Computed values

Task: estimate the PET-OMat-S (machine-learned potential) result for monoclinic Y2NiGe in P2_1/m, monoclinic.
Answer: polycrystalline shear modulus in the Voigt-Reuss-Hill approximation 35.90 GPa, Hill Young's modulus EH 92.82 GPa, νH 0.293, longitudinal wave velocity of the polycrystalline aggregate 4.560 km s⁻¹, shear sound speed (polycrystalline) 2.469 km s⁻¹ and elastic-constant Debye temperature TD 293.7 K

Q: What does PET-MAD-S 1.6+D3(BJ) (machine-learned potential) give for monoclinic HfRuIBr5 in Cm, monoclinic?
A: The polycrystalline shear modulus in the Voigt-Reuss-Hill approximation is 10.86 GPa, the Hill Young's modulus EH is 26.81 GPa, the highest Γ-point phonon frequency of the simulation cell is 232.0 1/cm and the νH is 0.235.

Task: estimate the MACE-MPA-0 (machine-learned potential) result for cubic Y6InBiO2 in Fm-3m, cubic.
Answer: polycrystalline shear modulus in the Voigt-Reuss-Hill approximation 32.33 GPa, Hill Young's modulus EH 81.77 GPa, highest Γ-point phonon frequency of the simulation cell 292.8 1/cm, energy relative to the composition-weighted average of Y3InO and Y3BiO in their Pm-3m forms -5.248 meV atom⁻¹, νH 0.265 and longitudinal wave velocity of the polycrystalline aggregate 3.896 km s⁻¹

Q: What does PBEsol give for hexagonal FrZnI3 in P6_3/mmc, hexagonal?
A: The polycrystalline shear modulus in the Voigt-Reuss-Hill approximation is 4.26 GPa, the Hill Young's modulus EH is 11.52 GPa, the stiffness matrix element C11 is 24.15 GPa, the stiffness matrix element C12 is 8.91 GPa, the stiffness matrix element C13 is 4.23 GPa and the stiffness matrix element C33 is 35.01 GPa.

Q: What does MACE-MPA-0 (machine-learned potential) give for orthorhombic TiRu4Si3 in Pmmm, orthorhombic?
A: The polycrystalline shear modulus in the Voigt-Reuss-Hill approximation is 130.7 GPa, the Hill Young's modulus EH is 340.6 GPa, the νH is 0.303, the longitudinal wave velocity of the polycrystalline aggregate is 7.332 km s⁻¹, the shear sound speed (polycrystalline) is 3.898 km s⁻¹ and the elastic-constant Debye temperature TD is 552.3 K.

Task: estimate the PBEsol result for tetragonal RbKCaH4 in I4mm, tetragonal.
Answer: polycrystalline shear modulus in the Voigt-Reuss-Hill approximation 13.88 GPa, Hill Young's modulus EH 33.75 GPa, stiffness matrix element C11 44.50 GPa, stiffness matrix element C12 7.06 GPa and stiffness matrix element C13 9.05 GPa

Q: What does PET-OMat-S (machine-learned potential) give for MgZn6O7 in R3m?
A: The polycrystalline shear modulus in the Voigt-Reuss-Hill approximation is 42.54 GPa, the Hill Young's modulus EH is 114.7 GPa, the stiffness matrix element C11 is 199.7 GPa, the stiffness matrix element C12 is 97.28 GPa, the stiffness matrix element C13 is 81.89 GPa and the stiffness matrix element C33 is 212.4 GPa.

Q: What does SevenNet-0 (machine-learned potential) give for Fe2Ni3Cu in P4/mmm?
A: The polycrystalline shear modulus in the Voigt-Reuss-Hill approximation is 39.15 GPa, the Hill Young's modulus EH is 107.8 GPa, the stiffness matrix element C11 is 199.5 GPa, the stiffness matrix element C12 is 87.73 GPa, the stiffness matrix element C13 is 134.1 GPa and the stiffness matrix element C33 is 212.9 GPa.